r²SCAN+rVV10 run on orthorhombic Hg2GeO4 (Fddd) finished: energy above the convex hull = 18 meV atom⁻¹, cohesive energy (E_coh) = 3.47 eV/atom, calculated density = 8.90 g/cm3, heat of formation with spin-orbit effects included = -1.048 eV/atom
r²SCAN+rVV10 run on monoclinic ordered Cs0.5K1.5AgSb (Pm) finished: m_h* (4° from c*) = 2.7 m₀, hole effective mass along b = 3.7 m₀, effective mass of holes at 4° to the a-axis = 6.9 m₀